{"formula": "Fe4As2O9", "sg": "P321, #150", "xc": "r²SCAN+U", "unit cell volume (15 atoms) [Å³]": 194.1}
{"formula": "intermetallic AgInBi", "sg": "Immm, #71", "xc": "PET-OMAD-S (machine-learned potential)", "unit cell volume [Å³]": 289.0, "number of atoms in the cell": 12}
{"formula": "ZnGa2SiN4", "sg": "Pmn21", "xc": "r²SCAN", "unit cell volume (Z = 2) [Å³]": 173.0}
{"formula": "hafnium zirconium aluminum antimonide (HfZr5AlSb2)", "sg": "Amm2, #38", "xc": "PET-OMAD-S (machine-learned potential)", "unit cell volume (18 atoms) [Å³]": 386.7, "volume per atom [Å³]": 21.48}